DFT results

Compound & Space group & Case & Theory & Remark & Result \\
\hline
Sc5Au4Ga & P4/mmm & - & r²SCAN & - & unscreened plasma frequency 4.47 eV; r.m.s. Fermi speed 5.15 ×10⁵ m/s; product of resistivity and mean free path 13.4 ×10⁻¹⁶ Ω m²; lowest Drude plasma frequency 3.59 eV; maximum Drude plasma frequency 4.84 eV; ρ$_{0λ}$ along the best axis 11.7 ×10⁻¹⁶ Ω m² \\
strontium metagermanate (SrGeO$_3$) & #2 & Ge$_{i}$, in the growth that favours it most & r2SCAN with HSE06 band edges & further charges may be stable & energy of defect formation with the Fermi level at the gap centre 1.85 eV \\
La$_2$Si$_3$ & #69 & - & r²SCAN & - & density ρ 4.74 g/cm^3; cohesive energy per atom 5.13 eV per atom; total density of states (TDOS) at E$_F$ 0.318 per eV per atom \\
Ga$_2$MgTe$_4$ & #111 & - & r²SCAN & - & E$_f$ -0.6 eV per atom \\
Tl2Mn3F8 & C2/m & - & HSE & - & theoretical band gap 4.2 eV \\
(0001) Ni$_4$O$_8$Zn surface & #166 & terminated by half a plane of Zn over 4 O & r²SCAN & - & mean of the two principal surface stresses (tension positive) -0.3 N/m \\
Ti5O9 & P-1 & - & r2SCAN+U & - & single-crystal elastic constant C44 78.2 GPa; single-crystal elastic constant C55 99.5 GPa; single-crystal elastic constant C66 91.8 GPa; single-crystal elastic constant C14 9.4 GPa; single-crystal elastic constant C15 11.1 GPa; single-crystal elastic constant C16 -22.8 GPa \\
B$_2$CaS$_4$ & #60 & at 300 K & r²SCAN & - & frequency at 90% cumulative lattice thermal conductivity 429 1/cm \\